Calculated properties

With PBE, we obtain for In3PAsSb (P3m1) a conventional cell volume (6 atoms) of 187.1 Å³.
With r²SCAN, we obtain for LaFe4Al8 (I4/mmm) a conventional cell volume (26 atoms) of 397.3 Å³ and a volume per atom of 15.28 Å³.
With PBEsol, we obtain for rhombohedral K3BiF6 (R3) a conventional cell volume (hexagonal axes, 30 atoms) of 596.1 Å³ and a volume per atom of 19.87 Å³.
Calculations on wurtzite AlSb (P63mc) with r²SCAN yield a conventional cell volume of 117.9 Å³ and a number of formula units Z of 2.
With HSE06, we obtain for orthorhombic LiVN2 (Pna21) a conventional cell volume of 177.6 Å³ and a number of formula units Z of 4.
With r2SCAN+rVV10, we obtain for monoclinic CsBiSnTe3 (P21/m) a conventional cell volume (12 atoms) of 490.9 Å³.
With rigid-ion Morse (force field), we obtain for Sn2GeSiO8 (Pm) a conventional cell volume of 124.5 Å³ and a number of formula units Z of 1.
Calculations on MgWF6 (Fm-3m) with MS-PBEl yield a conventional cell volume (32 atoms) of 503.1 Å³.